DFT results

fluorite-type PtAl2 [Fm-3m] was studied in EAM (force field), where its elastic tensor component C$_{11}$ equals 132.5 GPa, its elastic tensor component C$_{12}$ equals 112.3 GPa and its elastic tensor component C$_{44}$ equals -22.01 GPa.
Within G0W0 with spin-orbit coupling, Na$_{2}$SrCdSb$_{2}$ [Pmc2$_{1}$] is found to have a calculated energy gap of 0.81 eV.
ordered Sn$_{0.2}$Ge$_{0.8}$Se [Cm] (-3% biaxial strain in the (001) plane) was studied in GGA-PBEsol, where its volume per atom equals 22.3 Å3/atom.
Within HSE, substitutional Ni on the Ag site (NiAg) in NaAgSc$_{2}$Te$_{2}$Se$_{2}$ [P4/mmm] (1 in 4) is found to have a total spin moment per cell of 2.635 μB and a largest local magnetic moment (spin contribution) of 1.394 μB.
U$_{2}$CN$_{2}$ [P-3m1] was studied in r²SCAN, where its ρ equals 12.32 g cm⁻³, its signed distance to the hull of all other phases (positive above) equals 97 meV/atom, its cohesion energy equals 6.74 eV/atom and its DOS at the Fermi level equals 1.08 per eV per atom.
Within GGA-PBE, WAlN2 [P3m1] is found to have a calculated energy gap of 0.00 eV.
Within MACE-MPA-0 (machine-learned potential), B32 NaIn (-1.2% biaxial strain in the (001) plane) is found to have a minimum optical phonon frequency ω$_{min}$ at the Γ point (imaginary modes negative) of 90.91 1/cm.
MnSb2O4 [P42/mbc] was studied in r²SCAN, where its volume per atom equals 16.3 Å3/atom.
Within r2SCAN+rVV10, 2H-SnS$_{2}$ is found to have an energy cost of exfoliation per unit area (ΔE$_{exf}$) of 15.9 meV/Å², a single-layer E$_{vac}$ − E$_{VBM}$ (E$_{vac}$ − E$_{F}$ for a metal) of 7.11 eV, a total magnetic moment per area of an isolated single layer of 0 μB per nm², a calculated monolayer E$_{g}$,dir − E$_{g}$ of 0.26 eV and a calculated band gap increase from bulk to freestanding monolayer of 0.22 eV.
Within r²SCAN, CaZnGa [P-6m2] is found to have a ρ of 4.59 g cm⁻³, a cohesion energy of 2.60 eV/atom and a DOS at the Fermi level of 0.38 per eV per atom.
BaPbMo$_{2}$O$_{8}$ [I-4] was studied in GGA-PBEsol, where its effective mass of electrons equals 1.29 m₀.
KSmCu$_{2}$As$_{2}$ [P6$_{3}$/mmc] was studied in r²SCAN, where its volume per atom equals 22.3 Å3/atom.